Simulation summary

TiVGaC (P6$_{3}$mc, no. 186) | r2SCAN | volume 12.6 Å³/atom